Computed values

1. Ba2SeO5 in I4mm: r²SCAN shifted to the HSE06 gap ordinary-ray index of refraction at a wavelength of 589 nm 1.84, refractive index n in the crystallographic c direction at λ = 589 nm 1.78
2. Zn(BF4)2 in #12: r²SCAN+rVV10 shifted to the HSE06 gap refractive index n_b at 589 nm 1.36, n (λ = 589 nm, E at 40° to c) 1.38, refractive index at 589 nm in a direction 29° from the a axis 1.40
3. C18H16N14O2Zn in #2: r²SCAN+rVV10 shifted to the HSE06 gap refractive index at 589 nm in a direction 34° from the a axis 1.58, index of refraction at 40° to the b-axis for a wavelength of 589 nm 1.93, index of refraction at 50° to the b-axis for a wavelength of 589 nm 2.23
4. Rb-Na-Au-Bi compound Rb3NaAu2Bi2 in #6: r²SCAN+rVV10 shifted to the HSE06 gap refractive index at 589 nm in a direction 24° from the a axis 2.97, refractive index n_b at 589 nm 4.99, n (λ = 589 nm, E at 43° to c) 5.23
5. YCuSe2 in P21/c: r²SCAN shifted to the HSE06 gap refractive index along the a axis at 589 nm 3.24, n(589 nm, E ⊥ ab) 3.45, refractive index n_b at 589 nm 3.50
6. maricite-type AgMgVO4: r²SCAN shifted to the HSE06 gap refractive index along the a axis at 589 nm 2.12, refractive index n_b at 589 nm 2.25, refractive index n in the crystallographic c direction at λ = 589 nm 2.19
7. NaMnPO4 in #63: r²SCAN+U shifted to the HSE06 gap refractive index along the a axis at 589 nm 1.66, refractive index n_b at 589 nm 1.69, refractive index n in the crystallographic c direction at λ = 589 nm 1.68; vs measured: NaMnPO4 (natrophilite, Pnma): refractive index = 1.684 (single crystal, at 589 nm, greatest principal value, natural mineral, minor Fe for Mn)
8. C12H8CoN10 in #12: r²SCAN+rVV10 shifted to the HSE06 gap principal refractive index at 589 nm (axis nearly normal to the ab plane) 1.75, refractive index n_b at 589 nm 1.82, refractive index at 589 nm in a direction 5° from the a axis 1.88